Q: What does r2SCAN+D3(BJ) give for monoclinic H2VO3 in No. 15 (spins alternating (001) planes)?
A: The volume is 8 Å³ per atom.

Q: What does DFT-r2SCAN give for hexagonal Zr4AuC2Sb in No. 187?
A: The interband ε2 (3 eV) is 13 and the interband ε2 (5 eV) is 9.6.

Q: What does r2SCAN+rVV10 with HSE06 band edges give for a film of P-3m1 La2O2S (01-11) on Fd-3m Si (100)?
A: The valence offset (film less substrate) is -2.55 eV and the conduction offset (film less substrate) is 0.415 eV.

When BiOCl (P4/nmm) is measured, the smallest direct gap is 3.5 eV (298 K, optical absorption), the band gap is 3.22 eV and the density is 7.72 g/cm³ (bismoclite).
Q: What does HSE06+D3 give for tetragonal BiOCl in P4/nmm?
A: The calculated least direct gap is 4.19 eV, the calculated band gap with spin-orbit coupling is 3.27 eV, the density is 8.02 g/cm³ and the energy above competing phases is -119 meV/atom.

Task: estimate the DFT-HSE06 result for triclinic Rh(O2)F4 in No. 2.
Answer: calculated least direct gap 0.75 eV

Task: estimate the DFT-r2SCAN result for orthorhombic HfRhZn2 in No. 59.
Answer: reflectance (450 nm) 53 %, reflectance (550 nm) 53 %, reflectance (633 nm) 52 % and reflectance (650 nm) 52 %

Task: estimate the r2SCAN+rVV10 result for tetragonal Ba3Bi2 in No. 122.
Answer: gap slope with pressure -69.2 meV/GPa, calculated gap slope with log volume 1.64 eV and hydrostatic bulk modulus 23.7 GPa

Task: estimate the DFT-r2SCAN result for tetragonal CoCuAs in No. 129.
Answer: permittivity at 633 nm (ε1) 0.10 and permittivity at 633 nm (ε2) 15

Task: estimate the r2SCAN+U result for double perovskite Ca2FeTaO6.
Answer: energy above hull 0.0 meV/atom, density 5.86 g/cm³ and formation energy with spin-orbit coupling -3.020 eV/atom

Q: What does r2SCAN+DMFT at 600 K with a fixed double counting give for tetragonal TiTaSi in No. 139 (double counting: fixed, bands: r2scan, kelvin: 600)?
A: The magnetic ions' share of the states at the poorer edge of the gap by DMFT, taken as 0 if there is no gap or a wide band sets it is 0.00 %.

Q: What does DFT-r2SCAN give for Ti2Ni3Pd3 in Pmmm?
A: The mean interband ε2 from 800 to 2500 nm is 30.

Task: estimate the rVV10 result for ZrTiTe4 in P2/m (+2.4% biaxial strain in the (100) plane, other dimensions held).
Answer: lowest optical phonon at the zone centre (negative if imaginary) 53.38 cm⁻¹

Q: What does SevenNet-l3i5 (machine-learned potential) give for tetragonal Mn2Mo2Fe in No. 85 (2 + 2 superlattice)?
A: The shear modulus (Hill average) is 79.08 GPa, the Young's modulus (Hill average) is 213.0 GPa, the Poisson's ratio (Hill average) is 0.347, the longitudinal speed of sound in a polycrystal is 5.997 km/s, the transverse speed of sound in a polycrystal is 2.904 km/s and the elastic Debye temperature is 416.8 K.

Q: What does DFT-r2SCAN give for orthorhombic NbCoB2 in No. 62?
A: The plasma frequency is 2.75 eV, the rms Fermi velocity is 2.80 ×10⁵ m/s, the resistivity times mean free path is 20.0 ×10⁻¹⁶ Ω m², the lowest plasma frequency is 2.04 eV, the highest plasma frequency is 3.17 eV and the resistivity times mean free path along best axis is 16.6 ×10⁻¹⁶ Ω m².

Q: What does r2SCAN+rVV10 give for C12H32O22Yb2 in P-1?
A: The elastic constant (C11) is 40.9 GPa, the elastic constant (C12) is 23.3 GPa, the elastic constant (C13) is 14.3 GPa, the elastic constant (C22) is 32.3 GPa, the elastic constant (C23) is 21.1 GPa and the elastic constant (C33) is 40.9 GPa.

Experiment gives LiTaO3 (R3c) a formation enthalpy of -1419.2 kJ/mol, or -2.9418 eV/atom (hexagonal, 298 K).
Q: What does DFT-HSE06 give for ferroelectric LiTaO3 in No. 161?
A: The formation energy is -2.8 eV per atom.

Task: estimate the r2SCAN+rVV10 with HSE06 band edges result for Fm-3m Ca (111) on I4/mmm Ba2HfS4 (001), lattice match 2 (remark: this method failed a lab check: a barrier's change between two metals on one substrate).
Answer: electron barrier -1.08 eV and hole barrier 2.70 eV

Q: What does DFT-r2SCAN give for orthorhombic EuPd6Bi in No. 65?
A: The density of states within about 0.4 eV of the Fermi level is 0.929 states/eV per atom, the spin polarisation near the Fermi level is 60.38 % and the largest spin moment on one atom is 6.583 μB.

Q: What does r2SCAN+rVV10 give for the R-3c IrF3 (10-11)/P42/mnm Bi2MgO6 (100) interface?
A: The work of separation is 2.40 J/m², the shortest distance across is 1.76 Å and the interface dipole is 2.57 eV.

Q: What does r2SCAN+rVV10 give for orthorhombic Y2Te2S in No. 72 (at 300 K)?
A: The frequency below which heat is carried in 100 nm grains (50%) is 70 cm-1 and the frequency below which heat is carried in 100 nm grains (90%) is 223 cm-1.

Q: What does PBEsol+DMFT give for the (10-10) surface of Mg4Rh2Ag3 in P-3m1 (11.5 Å film)?
A: The largest lasting moment of a d shell in the paramagnet is 0.057 μB, the largest instantaneous moment of a d shell is 0.960 μB and the mass enhancement of the quasiparticles is 1.061.

Q: What does DFT-PBEsol give for tetragonal YAu2Si2 in No. 139?
A: The resistivity times mean free path, ρλ (along c) is 14.37 10⁻¹⁶ Ω m².

Q: What does DFT-PBEsol give for orthorhombic TiNbCo2Cu in No. 65?
A: The density of states within about 0.4 eV of the Fermi level is 0.882 states/eV per atom and the energy relative to the Pmc21 order is 5.481 meV/atom.

Task: estimate the r2SCAN with HSE06 band edges result for an As(Si) center in monoclinic NaSi in No. 15 (site 8f at 0.06 0.2 0.69).
Answer: unpaired electrons (charge +1) 0.00, unpaired electrons (charge 0) 1 and unpaired electrons (charge -1) 0.00